r2SCAN meta-GGA predicts that Al3Pd4ScLa2 in P-4m2 has a quadrupole coupling size (Sc) of 22.2 MHz and a highest NQR line (Sc) of 4.75 MHz. r2SCAN+U gives PuBiCaO6 in P-31c a quadrupole coupling size (Bi) of 58.0 MHz, a highest NQR line (Bi) of 9.67 MHz, a field gradient Vzz (O) of -4.50 ×10²¹ V/m², a field gradient's asymmetry (O) of 0.95, a quadrupole coupling size (O) of 2.79 MHz and a highest NQR line (O) of 0.744 MHz. r2SCAN meta-GGA gives InCuNiSr in R3m a quadrupole coupling size (Ni) of 15.7 MHz, a highest NQR line (Ni) of 7.85 MHz, a field gradient Vzz (Cu) of 6.56 ×10²¹ V/m², a field gradient's asymmetry (Cu) of 0.00, a quadrupole coupling size (Cu) of 34.9 MHz and a highest NQR line (Cu) of 17.5 MHz. r2SCAN+rVV10 gives InYbCaSe4 in Pnma a quadrupole coupling size (In) of 79.2 MHz and a highest NQR line (In) of 12.7 MHz. r2SCAN meta-GGA predicts that AlRhTi in P-62m has a quadrupole coupling size (Al) of 7.78 MHz and a highest NQR line (Al) of 2.28 MHz. r2SCAN meta-GGA gives GaRu2B2 in I4/mmm a quadrupole coupling size (Ga) of 1.17 MHz, a highest NQR line (Ga) of 0.583 MHz, a field gradient Vzz (B) of -1.15 ×10²¹ V/m², a field gradient's asymmetry (B) of 0.00, a quadrupole coupling size (B) of 1.13 MHz and a highest NQR line (B) of 0.563 MHz. r2SCAN+rVV10 predicts that TlNaCs2As2 in Ibam has a quadrupole coupling size (Na) of 2.02 MHz, a highest NQR line (Na) of 1.02 MHz, a field gradient Vzz (Tl) of 3.19 ×10²¹ V/m², a field gradient's asymmetry (Tl) of 0.74, a field gradient Vzz (As) of -18.8 ×10²¹ V/m² and a field gradient's asymmetry (As) of 0.00. r2SCAN+rVV10 gives Rb2SHBr in P21/m a quadrupole coupling size (S) of 33.8 MHz, a highest NQR line (S) of 16.9 MHz, a field gradient Vzz (Br) of -1.17 ×10²¹ V/m², a field gradient's asymmetry (Br) of 0.72, a quadrupole coupling size (Br) of 8.72 MHz and a highest NQR line (Br) of 4.73 MHz.